First-principles data

Q: What does DFT (r2SCAN) give for monoclinic BiGa2In6 in C2/m?
A: The cohesive energy per atom is 2.42 eV per atom, the N(E_F) is 0.41 per eV per atom, the band-structure Sommerfeld coefficient γ_band is 8.64 mJ/(mol K²), the ρ_calc is 7.39 g cm⁻³ and the ΔE_f with SOC is 0.066 eV per atom.

Task: estimate the DFT (r2SCAN) result for In6Sn2Bi in C2/c.
Answer: cohesive energy per atom 2.53 eV per atom, N(E_F) 0.44 per eV per atom, band-structure Sommerfeld coefficient γ_band 9.45 mJ/(mol K²), ρ_calc 7.45 g cm⁻³ and ΔE_f with SOC 0.047 eV per atom

Task: estimate the r2SCAN+rVV10 result for orthorhombic Bi3Sc4Se in Cmmm.
Answer: cohesive energy per atom 4.47 eV per atom, N(E_F) 0.33 per eV per atom, band-structure Sommerfeld coefficient γ_band 6.32 mJ/(mol K²), ρ_calc 7.32 g cm⁻³ and ΔE_f with SOC -1.057 eV per atom

Task: estimate the r2SCAN+rVV10 result for monoclinic Np2UCs2Te6 in C2/m.
Answer: cohesive energy per atom 4.26 eV per atom, N(E_F) 0.07 per eV per atom, band-structure Sommerfeld coefficient γ_band 2.0 mJ/(mol K²), ρ_calc 6.07 g cm⁻³ and ΔE_f with SOC -1.276 eV per atom

Task: estimate the DFT (r2SCAN) result for tetragonal GaIn4 in P4/nbm.
Answer: cohesive energy per atom 2.48 eV per atom, N(E_F) 0.49 per eV per atom, band-structure Sommerfeld coefficient γ_band 5.80 mJ/(mol K²) and ρ_calc 6.93 g cm⁻³

Q: What does DFT (r2SCAN) give for rhombohedral Ga8In6Mg in R-3?
A: The cohesive energy per atom is 2.55 eV per atom, the N(E_F) is 0.43 per eV per atom, the band-structure Sommerfeld coefficient γ_band is 15.3 mJ/(mol K²) and the ρ_calc is 6.47 g cm⁻³.

Q: What does DFT (r2SCAN) give for monoclinic Ce5C6Br3 in C2/m?
A: The cohesive energy per atom is 5.95 eV per atom, the N(E_F) is 0.47 per eV per atom, the band-structure Sommerfeld coefficient γ_band is 15.5 mJ/(mol K²) and the ρ_calc is 5.59 g cm⁻³.

Task: estimate the DFT (r2SCAN) result for V6Zn7 in R-3m.
Answer: cohesive energy per atom 3.03 eV per atom, N(E_F) 0.52 per eV per atom, band-structure Sommerfeld coefficient γ_band 16.0 mJ/(mol K²) and ρ_calc 7.09 g cm⁻³

Task: estimate the DFT (r2SCAN) result for monoclinic SnAgPd4 in C2/m.
Answer: cohesive energy per atom 4.07 eV per atom, N(E_F) 0.38 per eV per atom, band-structure Sommerfeld coefficient γ_band 5.34 mJ/(mol K²), ρ_calc 11.26 g cm⁻³ and ΔE_f with SOC -0.306 eV per atom

Q: What does DFT (r2SCAN) give for tetragonal Al5Co4V in P4/mmm?
A: The cohesive energy per atom is 4.63 eV per atom, the N(E_F) is 0.19 per eV per atom, the band-structure Sommerfeld coefficient γ_band is 4.6 mJ/(mol K²) and the ρ_calc is 5.81 g cm⁻³.

Q: What does DFT (r2SCAN) give for cubic InYb3C in Pm-3m?
A: The cohesive energy per atom is 3.58 eV per atom, the N(E_F) is 2.33 per eV per atom, the band-structure Sommerfeld coefficient γ_band is 27.50 mJ/(mol K²), the ρ_calc is 9.19 g cm⁻³ and the ΔE_f with SOC is -0.433 eV per atom.

Q: What does DFT (r2SCAN) give for orthorhombic BiSnIn4 in Pmmn?
A: The cohesive energy per atom is 2.46 eV per atom, the N(E_F) is 0.46 per eV per atom, the band-structure Sommerfeld coefficient γ_band is 6.48 mJ/(mol K²), the ρ_calc is 7.81 g cm⁻³ and the ΔE_f with SOC is 0.062 eV per atom.

Q: What does DFT (r2SCAN) give for Pu2Rh3As in R-3m?
A: The cohesive energy per atom is 5.10 eV per atom, the N(E_F) is 0.86 per eV per atom, the band-structure Sommerfeld coefficient γ_band is 12.18 mJ/(mol K²), the ρ_calc is 13.68 g cm⁻³ and the ΔE_f with SOC is -0.837 eV per atom.

Q: What does DFT (r2SCAN) give for monoclinic BiSn2In8 in C2/m?
A: The cohesive energy per atom is 2.48 eV per atom, the N(E_F) is 0.47 per eV per atom, the band-structure Sommerfeld coefficient γ_band is 12.1 mJ/(mol K²), the ρ_calc is 7.39 g cm⁻³ and the ΔE_f with SOC is 0.064 eV per atom.

Task: estimate the DFT (r2SCAN) result for orthorhombic SnIn14Mg in Amm2.
Answer: cohesive energy per atom 2.41 eV per atom, N(E_F) 0.41 per eV per atom, band-structure Sommerfeld coefficient γ_band 15.4 mJ/(mol K²), ρ_calc 7.00 g cm⁻³ and ΔE_f with SOC 0.002 eV per atom

Q: What does DFT (r2SCAN) give for In8Ga5Sn in I-4?
A: The cohesive energy per atom is 2.52 eV per atom, the N(E_F) is 0.42 per eV per atom, the band-structure Sommerfeld coefficient γ_band is 13.9 mJ/(mol K²), the ρ_calc is 6.77 g cm⁻³ and the ΔE_f with SOC is 0.098 eV per atom.